First-principles data

Compound & Space group & Method & Result \\
\hline
La₂Ni₃Sn₅ & Ibam, No. 72 & r2SCAN meta-GGA & Sn 5s orbital occupancy per atom 1.4; normalized first moment of the occupied Sn 5s projected density of states about EF -7.80 eV; Sn 5p orbital occupancy per atom 2.7; normalized first moment of the occupied Sn 5p projected density of states about EF -3.21 eV \\
Sr₆Ag₅In & Immm, No. 71 & r2SCAN meta-GGA & Ag 4d orbital occupancy per atom 9.9; normalized first moment of the occupied Ag 4d projected density of states about EF -4.83 eV; In 5s orbital occupancy per atom 1.7; normalized first moment of the occupied In 5s projected density of states about EF -5.15 eV; In 5p orbital occupancy per atom 3.3; normalized first moment of the occupied In 5p projected density of states about EF -1.02 eV \\
Mg₂Pd₃Al & Cmmm, No. 65 & r2SCAN meta-GGA & Pd 4d orbital occupancy per atom 9.5; normalized first moment of the occupied Pd 4d projected density of states about EF -3.53 eV; Al 3p orbital occupancy per atom 2.5; normalized first moment of the occupied Al 3p projected density of states about EF -3.66 eV \\
Pb₂CeMnO₆ & C2/m, No. 12 & r2SCAN+U & Ce 4f orbital occupancy per atom 0.9; occupied Ce 4f band center relative to the valence band maximum -1.98 eV; Mn 3d orbital occupancy per atom 4.8; occupied Mn 3d band center relative to the valence band maximum -4.13 eV; O 2p orbital occupancy per atom 4.8; occupied O 2p band center relative to the valence band maximum -2.56 eV \\
CaLa₂Ni₂Pt₇ & R3̄m, No. 166 & r2SCAN meta-GGA & Pt 5d orbital occupancy per atom 9.0; normalized first moment of the occupied Pt 5d projected density of states about EF -3.54 eV \\
Pd4B & C2/c & r2SCAN meta-GGA & Pd 4d orbital occupancy per atom 9.3; normalized first moment of the occupied Pd 4d projected density of states about EF -2.93 eV; B 2p orbital occupancy per atom 2.2; normalized first moment of the occupied B 2p projected density of states about EF -5.18 eV \\
ordered Ba₀.₈Sr₀.₂O & I4/m, No. 87 & r2SCAN meta-GGA & Ba 5p orbital occupancy per atom 6.0; occupied Ba 5p band center relative to the valence band maximum -11.03 eV; O 2p orbital occupancy per atom 5.4; occupied O 2p band center relative to the valence band maximum -0.97 eV \\
MnCo₄Al₃ & Pmmm, No. 47 & r2SCAN meta-GGA & Mn 3d orbital occupancy per atom 5.7; normalized first moment of the occupied Mn 3d projected density of states about EF -2.38 eV; Co 3d orbital occupancy per atom 8.0; normalized first moment of the occupied Co 3d projected density of states about EF -1.84 eV; Al 3p orbital occupancy per atom 2.4; normalized first moment of the occupied Al 3p projected density of states about EF -4.08 eV \\
Sr2ScO4 & I4/mmm & r2SCAN meta-GGA & Sc 3d orbital occupancy per atom 1.3; normalized first moment of the occupied Sc 3d projected density of states about EF -2.22 eV; O 2p orbital occupancy per atom 5.1; normalized first moment of the occupied O 2p projected density of states about EF -1.48 eV \\
Ni₁₅Al₄Sb & P4/mmm, No. 123 & r2SCAN meta-GGA & Ni 3d orbital occupancy per atom 8.9; normalized first moment of the occupied Ni 3d projected density of states about EF -2.05 eV; Al 3p orbital occupancy per atom 2.4; normalized first moment of the occupied Al 3p projected density of states about EF -4.34 eV; Sb 5s orbital occupancy per atom 1.6; normalized first moment of the occupied Sb 5s projected density of states about EF -10.94 eV \\
La₃SbP & Pnma, No. 62 & r2SCAN+rVV10 & La 5d orbital occupancy per atom 2.2; normalized first moment of the occupied La 5d projected density of states about EF -2.05 eV; La 4f orbital occupancy per atom 0.1; normalized first moment of the occupied La 4f projected density of states about EF -1.89 eV; Sb 5s orbital occupancy per atom 1.5; normalized first moment of the occupied Sb 5s projected density of states about EF -9.29 eV \\
Ca₃Pd₄Si₄ & Immm, No. 71 & r2SCAN meta-GGA & Pd 4d orbital occupancy per atom 9.4; normalized first moment of the occupied Pd 4d projected density of states about EF -3.81 eV; Si 3p orbital occupancy per atom 3.2; normalized first moment of the occupied Si 3p projected density of states about EF -3.00 eV \\
Ba2PtBi6 & P-3m1 & r2SCAN+rVV10 & Ba 5p orbital occupancy per atom 6.0; normalized first moment of the occupied Ba 5p projected density of states about EF -14.15 eV; Pt 5d orbital occupancy per atom 9.0; normalized first moment of the occupied Pt 5d projected density of states about EF -3.58 eV; Bi 6s orbital occupancy per atom 1.9; normalized first moment of the occupied Bi 6s projected density of states about EF -10.96 eV \\
LaPt₂InSi & P4/nmm, No. 129 & r2SCAN meta-GGA & La 5d orbital occupancy per atom 2.0; normalized first moment of the occupied La 5d projected density of states about EF -2.82 eV; La 4f orbital occupancy per atom 0.2; normalized first moment of the occupied La 4f projected density of states about EF -2.22 eV; Pt 5d orbital occupancy per atom 9.0; normalized first moment of the occupied Pt 5d projected density of states about EF -3.77 eV \\
RbBaInAs₂ & C2/m, No. 12 & r2SCAN+rVV10 & Rb 4p orbital occupancy per atom 6.0; occupied Rb 4p band center relative to the valence band maximum -12.04 eV; Ba 5p orbital occupancy per atom 6.0; occupied Ba 5p band center relative to the valence band maximum -13.35 eV; In 5s orbital occupancy per atom 1.1; occupied In 5s band center relative to the valence band maximum -5.55 eV \\
Ti5IrGa2 & I4/mmm & r2SCAN meta-GGA & Ti 3d orbital occupancy per atom 3.0; normalized first moment of the occupied Ti 3d projected density of states about EF -1.66 eV; Ir 5d orbital occupancy per atom 7.8; normalized first moment of the occupied Ir 5d projected density of states about EF -3.81 eV; Ga 4s orbital occupancy per atom 1.2; normalized first moment of the occupied Ga 4s projected density of states about EF -7.09 eV \\
ordered LaMg₀.₅Zn₂.₅ & Cmcm, No. 63 & r2SCAN meta-GGA & La 5d orbital occupancy per atom 2.9; normalized first moment of the occupied La 5d projected density of states about EF -1.59 eV; La 4f orbital occupancy per atom 0.1; normalized first moment of the occupied La 4f projected density of states about EF -1.10 eV; Zn 3d orbital occupancy per atom 10; normalized first moment of the occupied Zn 3d projected density of states about EF -7.22 eV \\
Pd₈Pt₂In & C2/m, No. 12 & r2SCAN meta-GGA & Pd 4d orbital occupancy per atom 9.3; normalized first moment of the occupied Pd 4d projected density of states about EF -2.55 eV; Pt 5d orbital occupancy per atom 9.0; normalized first moment of the occupied Pt 5d projected density of states about EF -2.91 eV; In 5s orbital occupancy per atom 1.1; normalized first moment of the occupied In 5s projected density of states about EF -6.42 eV \\
CsTlNiI₄ & P2₁/m, No. 11 & r2SCAN+U+rVV10 & Cs 5p orbital occupancy per atom 6.0; occupied Cs 5p band center relative to the valence band maximum -7.52 eV; Tl 6s orbital occupancy per atom 2.0; occupied Tl 6s band center relative to the valence band maximum -3.86 eV; Tl 6p orbital occupancy per atom 0.9; Ni 3d orbital occupancy per atom 8.4 \\
Sr₃Fe₂TiO₉ & P4/mmm, No. 123 & r2SCAN+U & Fe 3d orbital occupancy per atom 5.6; normalized first moment of the occupied Fe 3d projected density of states about EF -6.03 eV; Ti 3d orbital occupancy per atom 1.9; normalized first moment of the occupied Ti 3d projected density of states about EF -3.56 eV; O 2p orbital occupancy per atom 5.1; normalized first moment of the occupied O 2p projected density of states about EF -2.52 eV \\
Ba₂Pd₃InSb₄ & P4̄m2, No. 115 & r2SCAN+rVV10 & In 5p orbital occupancy per atom 2.1; Sb 5s orbital occupancy per atom 1.7; normalized first moment of the occupied Sb 5s projected density of states about EF -9.62 eV; Sb 5p orbital occupancy per atom 3.7; normalized first moment of the occupied Sb 5p projected density of states about EF -3.21 eV \\
Rb₃Ni₂PaO₆ & C2/m, No. 12 & r2SCAN+U & Pa 5f orbital occupancy per atom 1.6; occupied Pa 5f band center relative to the valence band maximum -1.65 eV; O 2p orbital occupancy per atom 5.0; occupied O 2p band center relative to the valence band maximum -2.03 eV \\
Cs₂HgPo & Fm3̄m, No. 225 & r2SCAN+rVV10 & Cs 5p orbital occupancy per atom 6.0; occupied Cs 5p band center relative to the valence band maximum -8.60 eV; Hg 5d orbital occupancy per atom 10; occupied Hg 5d band center relative to the valence band maximum -6.49 eV; Po 6p orbital occupancy per atom 5.3; occupied Po 6p band center relative to the valence band maximum -0.32 eV \\
Cu₂HgSnTe₂Se₂ & Fmm2, No. 42 & r2SCAN+rVV10 & Cu 3d orbital occupancy per atom 9.8; normalized first moment of the occupied Cu 3d projected density of states about EF -2.25 eV; Hg 5d orbital occupancy per atom 10; normalized first moment of the occupied Hg 5d projected density of states about EF -7.35 eV; Sn 5s orbital occupancy per atom 1.4; normalized first moment of the occupied Sn 5s projected density of states about EF -8.35 eV \\
Y₂RuAg₂ & I4/mmm, No. 139 & r2SCAN meta-GGA & Y 4d orbital occupancy per atom 2.1; normalized first moment of the occupied Y 4d projected density of states about EF -1.99 eV; Ru 4d orbital occupancy per atom 7.5; normalized first moment of the occupied Ru 4d projected density of states about EF -1.79 eV; Ag 4d orbital occupancy per atom 9.8; normalized first moment of the occupied Ag 4d projected density of states about EF -5.14 eV \\
Au₁₄GaSb & Amm2, No. 38 & r2SCAN meta-GGA & Au 5d orbital occupancy per atom 9.7; normalized first moment of the occupied Au 5d projected density of states about EF -4.38 eV; Ga 4s orbital occupancy per atom 1.5; normalized first moment of the occupied Ga 4s projected density of states about EF -6.30 eV; Ga 4p orbital occupancy per atom 2.3; normalized first moment of the occupied Ga 4p projected density of states about EF -4.25 eV \\
CuAu3ZnGa & P21/m & r2SCAN meta-GGA & Cu 3d orbital occupancy per atom 9.8; normalized first moment of the occupied Cu 3d projected density of states about EF -2.91 eV; Au 5d orbital occupancy per atom 9.7; normalized first moment of the occupied Au 5d projected density of states about EF -4.96 eV; Zn 3d orbital occupancy per atom 10; normalized first moment of the occupied Zn 3d projected density of states about EF -7.71 eV \\
Ba4PbTi3O12 & Im-3m & r2SCAN meta-GGA & Ti 3d orbital occupancy per atom 2.0; occupied Ti 3d band center relative to the valence band maximum -2.81 eV; O 2p orbital occupancy per atom 5.1; occupied O 2p band center relative to the valence band maximum -1.92 eV \\
C₁₆H₁₆CdO₁₀S & C2, No. 5 & r2SCAN+rVV10 & Cd 4d orbital occupancy per atom 10; occupied Cd 4d band center relative to the valence band maximum -7.07 eV; H 1s orbital occupancy per atom 0.6; occupied H 1s band center relative to the valence band maximum -6.13 eV; C 2p orbital occupancy per atom 2.7; occupied C 2p band center relative to the valence band maximum -5.06 eV \\
K₂ThRe₂N₆ & C2/m, No. 12 & r2SCAN meta-GGA & Re 5d orbital occupancy per atom 4.5; occupied Re 5d band center relative to the valence band maximum -3.70 eV; N 2p orbital occupancy per atom 4.0; occupied N 2p band center relative to the valence band maximum -2.21 eV \\
Zr₂TiNi₄P₄ & Pm, No. 6 & r2SCAN meta-GGA & P 3p orbital occupancy per atom 3.8; normalized first moment of the occupied P 3p projected density of states about EF -4.64 eV \\
Sr₄Ca₄Mn₇FeO₂₄ & Cm, No. 8 & r2SCAN+U & Mn 3d orbital occupancy per atom 4.8; normalized first moment of the occupied Mn 3d projected density of states about EF -4.22 eV; Fe 3d orbital occupancy per atom 5.6; normalized first moment of the occupied Fe 3d projected density of states about EF -5.77 eV; O 2p orbital occupancy per atom 5.1; normalized first moment of the occupied O 2p projected density of states about EF -2.52 eV \\